- ScTiTaO6 (scandium titanium tantalum oxide) (Cmmm, No. 65): DFT (r2SCAN) net magnetic moment μ 0.00 Bohr magnetons per atom
- Na2PdBr4 (sodium palladium bromide) (C2/m, No. 12): r²SCAN+rVV10 net magnetic moment μ 0.00 Bohr magnetons per atom
- LiGa2O4H (Pm, No. 6): DFT (r2SCAN) net magnetic moment μ 0.00 Bohr magnetons per atom
- PuCl2 (P42/mnm): r²SCAN+rVV10 net magnetic moment μ 2.00 Bohr magnetons per atom
- PtBe5 intermetallic (F-43m, No. 216): DFT (r2SCAN) net magnetic moment μ 0.00 Bohr magnetons per atom
- ThCr2Si2-type Co2SrSi2 (I4/mmm, No. 139): DFT (PBEsol) net magnetic moment μ 0.00 Bohr magnetons per atom
- CuBiSeCl2 (Pnma, No. 62): r²SCAN+D4 net magnetic moment μ 0.00 Bohr magnetons per atom
- CaGaF5 (calcium gallium fluoride) (C2/c, No. 15): HSE06+D3 net magnetic moment μ 0.00 Bohr magnetons per atom
- chalcopyrite magnesium silicon arsenide: DFT (r2SCAN) net magnetic moment μ 0.00 Bohr magnetons per atom
- BaCuBiAs (barium copper bismuth arsenide) (I4/mmm, No. 139): r²SCAN+rVV10 net magnetic moment μ 0.00 Bohr magnetons per atom
- NiAs-type SnCu: rev-vdW-DF2 net magnetic moment μ 0.00 Bohr magnetons per atom
- Ba11Te9Cl4 (R-3m, No. 166): r²SCAN+rVV10 net magnetic moment μ 0.00 Bohr magnetons per atom
- Rh2Li2Se3S (P3m1, No. 156): r²SCANh net magnetic moment μ 0.00 Bohr magnetons per atom
- Sc2Si2B (Cmcm, No. 63): DFT (r2SCAN) net magnetic moment μ 0.00 Bohr magnetons per atom
- LiRbSb2O6 (P-31m, No. 162): r²SCAN+rVV10 net magnetic moment μ 0.00 Bohr magnetons per atom
- KBa3Sn3Cl13 (potassium barium tin chloride) (P3, No. 143): HSEsol net magnetic moment μ 0.00 Bohr magnetons per atom
- TiTaMoO6 (titanium tantalum molybdenum oxide) (P-31m, No. 162): r²SCAN+U net magnetic moment μ 0.33 Bohr magnetons per atom
- barium chloride (BaCl2) (P-62m, No. 189): r²SCAN+rVV10 net magnetic moment μ 0.00 Bohr magnetons per atom
- LiCuHgS2 (lithium copper mercury sulfide) (P3m1, No. 156): DFT (r2SCAN) net magnetic moment μ 0.00 Bohr magnetons per atom
- MgBe2N2 (magnesium beryllium nitride) (P-3m1, No. 164): DFT (r2SCAN) net magnetic moment μ 0.00 Bohr magnetons per atom
- TeCl2 (Pnn2): r²SCAN+D4 net magnetic moment μ 0.00 Bohr magnetons per atom
- CaCd2P2 (calcium cadmium phosphide) (P-3m1, No. 164): BEEF-vdW net magnetic moment μ 0.00 Bohr magnetons per atom
- MgB2S4 (I-4, No. 82): DFT (r2SCAN) net magnetic moment μ 0.00 Bohr magnetons per atom
- BaFe2S4 (barium iron sulfide) (Imm2, No. 44): r²SCAN+rVV10 net magnetic moment μ 0.00 Bohr magnetons per atom
- Sr4CaO5 (C2/m): hybrid DFT (HSE06) net magnetic moment μ 0.00 Bohr magnetons per atom
- CuAuCdZn (P4/nmm): DFT (r2SCAN) net magnetic moment μ 0.00 Bohr magnetons per atom
- NbP4 (niobium phosphide) (C2/c, No. 15): DFT (r2SCAN) net magnetic moment μ 0.00 Bohr magnetons per atom
- chalcopyrite-type LiPN2: r²SCAN+rVV10 net magnetic moment μ 0.00 Bohr magnetons per atom
- thallium oxychloride (TlOCl) (Pmmn, No. 59): vdW-DF3-opt2 net magnetic moment μ 0.00 Bohr magnetons per atom
- Nb4Co7Ga4 (I-42m): DFT (r2SCAN) (remark: the magnetic order is undecided) net magnetic moment μ 0.39 Bohr magnetons per atom
- Ni2AlTe2 (nickel aluminum telluride) (R-3m, No. 166): r²SCAN+rVV10 net magnetic moment μ 0.00 Bohr magnetons per atom
- TaPtTe5 (tantalum platinum telluride) (Cmcm, No. 63): r²SCAN+rVV10 net magnetic moment μ 0.00 Bohr magnetons per atom